DFT results

Calculations on Sc2H (P-6m2) with GGA-PBE yield a net moment of 0.00 μB per atom.
Calculations on PbNiO3 (R-3) with r²SCAN+U yield a volume of 12.0 Å³ per atom.